Formula & Space group & Theory & Result & experiment \\
\hline
tetragonal scandium silver antimonide (ScAgSb₂) & P4/nmm & r²SCAN & color coordinate L* 78; CIELAB a* (+ red, − green) 0.00; b* value -1; C* 1 & - \\
scheelite-type LiLuF₄ & - & r²SCAN & energy above hull (E_hull) 0.0 meV/atom; atomisation energy per atom 5.58 eV per atom; ρ_calc 6.24 g/cm^3 & density = 6.186 g/cm³ (scheelite, 300 K) \\